First-principles data

Compound, Space group, System, Method, Remark, Result
tetragonal BaWO4(101)/trigonal SrMg2As2(10-11) heterojunction, -, -, r²SCAN+rVV10 with HSE06 band edges, -, valence-band edge of BaWO4 above that of SrMg2As2 -4.07 eV; conduction-band edge of BaWO4 above that of SrMg2As2 0.291 eV
ZrTiRu4Sn2, P4/mmm, -, r²SCAN+rVV10, -, formation enthalpy -0.67 eV atom⁻¹
ZnTaO3F, P-1, Li_{Zn} center, r²SCAN with HSE06 band edges, further charges may be stable, number of unpaired spins in charge state 0 1; number of unpaired spins in charge state -1 0.00
(103) barium bismuth tantalate surface, I4/mmm, -, r2SCAN, -, γ_surf 0.99 J/m^2
δ′-LiAl3, Pm-3m, -, PBE0, -, bulk modulus B_0 69 GPa
LaNiCuSn2, P4/nmm, -, r2SCAN, -, DOS at the Fermi level 0.42 per eV per atom
Sr3LaCo2Ta2O12, P1, -, r²SCAN+U, -, energy above the convex hull 0.0 meV atom⁻¹; crystal density 7.05 g/cm3; energy of formation including the spin-orbit interaction -2.983 eV atom⁻¹
strontium nitrate, Pa-3, -, r2SCAN, -, STH level depth 1.95 eV; E_ST (hole) 0.99 eV
Co4SnSb12, Im-3, -, r2SCAN, -, bulk modulus B_0 91 GPa
Mo4Mn2Zn3C3, C2/c, -, r2SCAN, -, formation enthalpy -0.03 eV atom⁻¹
Rb3ErNb2O8, P-3m1, -, r2SCAN, -, formation enthalpy -2.85 eV atom⁻¹
Ba6Ge2NF, P21/c, electrons, r²SCAN+SOC, "The undoped crystal's own electrons and holes change the coefficient by 10 μV/K or more up to 10¹⁸ per cm³ at 600 K and up to 10¹⁹ at 900 K, and the second set's often at heavier doping and lower temperature too. Those values hang on the gap, and on giving electrons and holes the same relaxation time. r2SCAN usually makes a gap too narrow. HSE06 gives these bands a gap of 0.78 eV", Seebeck coefficient at 900 K and a carrier concentration of 1e+18 cm⁻³ -66 μV/K; Seebeck coefficient at 900 K and a carrier concentration of 1e+19 cm⁻³ -297 μV/K; Seebeck coefficient at 900 K and a carrier concentration of 1e+20 cm⁻³ -249 μV/K; Seebeck coefficient at 900 K and a carrier concentration of 1e+21 cm⁻³ -117 μV/K